First-principles data

Within DFT-r2SCAN, tetragonal YB2C2 (space group I4/mcm, No. 140) is found to have a plasma energy ħω_p of 5.50 eV, an rms Fermi velocity ⟨v_F²⟩^(1/2) of 8.35 ×10⁵ m/s, a product of electrical resistivity ρ and carrier mean free path λ of 14.5 ×10⁻¹⁶ Ω m², an ωp,min of 5.38 eV, a maximum plasma frequency of 5.55 eV and a best-axis ρλ of 14.3 ×10⁻¹⁶ Ω m².